{"formula": "InP", "case": "defect pair of a beryllium substitutional on indium and a magnesium substitutional on indium (Be_In–Mg_In)", "xc": "DFT (r2SCAN)", "lowest energy found relative to the nearest pair (charge -2, 5.91 Å apart) [eV]": -0.08}
{"formula": "Mg2S2O7", "sg": "P-1, #2", "xc": "DFT (r2SCAN)", "elastic constant (C24) [GPa]": 5.0, "elastic constant (C25) [GPa]": -0.3, "elastic constant (C26) [GPa]": -19.9, "elastic constant (C34) [GPa]": 25.3, "elastic constant (C35) [GPa]": 19.9, "elastic constant (C36) [GPa]": -10.7}
{"formula": "ScAuS2", "sg": "R-3m, #166", "case": "temperature: 300, grain: 20", "xc": "Boltzmann equation in PET-MAD, on a structure that the potential relaxed and DFT didn't", "mean lattice thermal conductivity at 300 K by the Boltzmann equation in a learned potential [W/(m K)]": 8.62, "lattice thermal conductivity in its best direction at 300 K by the Boltzmann equation in a learned potential [W/(m K)]": 10.06, "lattice thermal conductivity in its worst direction at 300 K by the Boltzmann equation in a learned potential [W/(m K)]": 7.90, "ratio of the best direction's lattice thermal conductivity to the worst's at 300 K by the Boltzmann equation in a learned potential": 1.27, "mean lattice thermal conductivity with one isotope of each element at 300 K by the Boltzmann equation in a learned potential [W/(m K)]": 8.64, "mean width of the phonons, as a share of their frequency, at 300 K by the Boltzmann equation in a learned potential [%]": 1.53}
{"formula": "YCa6Se8", "sg": "Fm-3m, #225", "xc": "r²SCAN+rVV10", "shear modulus [GPa]": 23.8, "Young's modulus [GPa]": 60.9, "Poisson ratio": 0.28, "density [g/cm³]": 3.92, "hydrostatic bulk modulus [GPa]": 46.2, "universal anisotropy index": 1.1}
{"formula": "CePu4Co3", "sg": "P4/mbm", "xc": "DFT (r2SCAN)", "plasma frequency [eV]": 1.47, "rms Fermi velocity [×10⁵ m/s]": 1.23, "resistivity times mean free path [×10⁻¹⁶ Ω m²]": 31.7, "lowest plasma frequency [eV]": 1.42, "highest plasma frequency [eV]": 1.55, "resistivity times mean free path along best axis [×10⁻¹⁶ Ω m²]": 31.4}
{"formula": "Ba2Si3O8", "sg": "P21/c", "xc": "DFT (r2SCAN)", "elastic constant (C46) [GPa]": -1.0}
{"formula": "Si1−xGex (x = 0.90625)–Si1−xGex (x = 0.21875) heterointerface, strained to Si0.75Ge0.25 (001)", "xc": "HSE06 with spin–orbit coupling", "electron barrier from the first layer into the second [eV]": -0.321, "hole barrier from the first layer into the second [eV]": 0.710, "calculated first layer's gap [eV]": 0.634, "calculated second layer's gap [eV]": 1.02}
{"formula": "Ge27Se73 glass", "xc": "r²SCAN+rVV10", "remark": "a learned potential made the glass; this method failed its lab check; its conductivities tend to be low", "Allen-Feldman thermal conductivity (100 K) [W/(m K)]": 0.122, "Allen-Feldman thermal conductivity (150 K) [W/(m K)]": 0.132, "Allen-Feldman thermal conductivity (200 K) [W/(m K)]": 0.136, "Allen-Feldman thermal conductivity (250 K) [W/(m K)]": 0.139, "Allen-Feldman thermal conductivity (400 K) [W/(m K)]": 0.142, "Allen-Feldman thermal conductivity (500 K) [W/(m K)]": 0.142}
{"formula": "Sn2CdCaSe4", "sg": "P2/m, #10", "case": "indium substitutional on tin (In_Sn), Wyckoff 1f, x = 0, y = 0.5, z = 0.5, most favourable chemical potentials for this defect", "xc": "r²SCAN+rVV10 with HSE06 band edges", "remark": "further charges may be stable", "formation energy with Fermi level in mid gap [eV]": 0.03}
{"formula": "tetragonal scheelite BiVO4", "sg": "I41/a", "xc": "DFT (r2SCAN)", "bulk over shear modulus": 2.99, "longitudinal sound speed [km/s]": 5.29, "transverse sound speed [km/s]": 2.54, "mean sound speed [km/s]": 2.86, "Debye temperature [K]": 365, "minimum lattice thermal conductivity [W/(m K)]": 1.1}
{"formula": "vacancy-ordered double perovskite SnK2I6", "sg": "Fm-3m, #225", "xc": "DFT (PBEsol)", "volume [Å³/atom]": 41.2}
{"formula": "Ga2ZnCuIr2Zr3", "sg": "Amm2, #38", "xc": "DFT (r2SCAN)", "remark": "metallic, and in good metals electrons carry most of the heat", "bulk over shear modulus": 3.22, "longitudinal sound speed [km/s]": 4.64, "transverse sound speed [km/s]": 2.18, "mean sound speed [km/s]": 2.45, "Debye temperature [K]": 285, "minimum lattice thermal conductivity [W/(m K)]": 0.76}
{"formula": "In3HfY2", "sg": "P4/mmm, #123", "case": "keeping the Sc2HfIn3 lattice", "xc": "DFT (r2SCAN)", "mean distance to the nearest neighbour [Å]": 3.098, "mean distance from the Y site to its 12 nearest neighbours [Å]": 3.169}
{"formula": "tin in copper at 550 K", "xc": "DFT (r2SCAN)", "free energy of segregation to grain boundaries [eV]": -0.613, "segregation energy at the deepest site [eV]": -1.01, "volume added per dissolved atom [Å³]": 10.6}
{"formula": "Pt2PdSr4", "sg": "Cm, #8", "xc": "DFT (r2SCAN)", "formation energy [eV/atom]": -0.71}
{"formula": "Cu2NaKTeSe", "sg": "C2/m, #12", "xc": "DFT (r2SCAN)", "formation energy [eV/atom]": -0.70}
{"formula": "Ti2GeSi3", "sg": "P4/nmm, #129", "xc": "DFT (r2SCAN)", "density of states within about 0.4 eV of the Fermi level [states/eV per atom]": 0.718}
{"formula": "Ni14CoMn", "sg": "Amm2, #38", "case": "-2.4% [010] uniaxial strain", "xc": "DFT (r2SCAN)", "lattice constant a [Å]": 8.127, "lattice constant b [Å]": 4.826, "lattice constant c [Å]": 8.647, "density [g/cm³]": 9.161, "mean distance to the nearest neighbour [Å]": 2.411, "shortest distance from Co to its first shell of neighbours [Å]": 2.413}
{"formula": "Zr3Mn2In3", "sg": "P-62m", "xc": "DFT (r2SCAN)", "log moment slope with log volume": 1.06, "hydrostatic bulk modulus [GPa]": 91.4}
{"formula": "(ZrO2)0.73(SiO2)0.27 glass", "xc": "r²SCAN+rVV10", "remark": "a learned potential made the glass", "Cahill-Pohl minimum thermal conductivity at 300 K [W/(m K)]": 1.1, "Cahill-Pohl minimum thermal conductivity at high temperature [W/(m K)]": 1.3, "longitudinal speed of sound [km/s]": 6.04, "transverse speed of sound [km/s]": 3.17}
{"formula": "hexagonal RbZnF3", "sg": "P63/mmc", "case": "at 300 K", "xc": "DFT (r2SCAN)", "frequency below which heat is carried (50%) [cm-1]": 46, "frequency below which heat is carried (90%) [cm-1]": 146}
{"formula": "Ag3AsS4 (010) with a Ti4O5 (101) overlayer", "xc": "r²SCAN+rVV10", "shortest distance across [Å]": 2.28, "interface dipole [eV]": -2.45}
{"formula": "Ga2Y2Ca", "sg": "P4/mbm, #127", "xc": "DFT (r2SCAN)", "unscreened plasma energy of free electrons [eV]": 2.51, "least unscreened plasma energy over polarisations [eV]": 1.65, "lowest plasmon [eV]": 12.90, "plasmonic quality −ε1/ε2 at 633 nm": 0.53, "sunlight absorbed by an opaque piece [%]": 45, "daylight through a 10 nm film [%]": 38}
{"formula": "BiInSnTe4", "case": "nanosheet, +3% uniaxial strain along the shortest lattice vector, other dimensions fixed", "xc": "AM05", "remark": "doubtful", "electron affinity [eV]": 4.71}
{"formula": "Ta6VZr3Si8", "sg": "P1, #1", "xc": "DFT (PBEsol)", "density [g/cm³]": 9.466, "mean distance to the nearest neighbour [Å]": 2.532, "lattice constant a [Å]": 6.615, "lattice constant b [Å]": 6.776, "lattice constant c [Å]": 6.781, "mean distance from the V site to its 7 nearest neighbours [Å]": 2.745}
{"formula": "Nb4ZnInC2", "sg": "P-6m2", "xc": "DFT (r2SCAN)", "quadrupole coupling size (In) [MHz]": 398, "highest NQR line (In) [MHz]": 66.4, "field gradient Vzz (C) [×10²¹ V/m²]": 0.10, "field gradient's asymmetry (C)": 0.00}
{"formula": "Bi2CmO4I", "sg": "P4/mmm, #123", "xc": "r²SCAN shifted to the HSE06 gap", "calculated onset above band gap [eV]": 1.13, "onset of direct absorption at 10 per μm [eV]": 3.87, "direct absorption at 589 nm [per μm]": 0.00, "efficiency of an ideal solar cell 0.5 μm thick by direct absorption [%]": 2.1}
{"formula": "CuZr2As4", "sg": "P-4m2, #115", "case": "biaxially strained by -1.5% in the (001) plane", "xc": "hybrid DFT (HSE06)", "volume [Å³/atom]": 18.2}
{"formula": "Sr2Mg16In", "sg": "R3m", "xc": "DFT (r2SCAN)", "states at the Fermi level [per eV per atom]": 0.42}
{"formula": "In2AgNi2Pd3", "sg": "R3m, #160", "xc": "PBEsol+DMFT", "largest lasting moment of a d shell in the paramagnet [μB]": 0.491, "largest instantaneous moment of a d shell [μB]": 1.026, "mass enhancement of the quasiparticles": 2.293}
{"formula": "Bi2Sr4O", "sg": "I4mm, #107", "case": "neutral strontium-site vacancy (V_Sr), 4b site (0, 0.5, 0.16), under Sr-rich conditions", "xc": "r²SCAN+rVV10", "unrelaxed formation energy [eV]": 4.66, "change of net moment [μB]": 0.0}
{"formula": "Cu2BaGeSe4", "sg": "I222, #23", "case": "biaxially strained by -0.75% in the (001) plane", "xc": "r²SCAN+rVV10", "energy relative to the unstrained cell [meV/atom]": 0.698, "mean in-plane stress, positive in tension [GPa]": -0.586}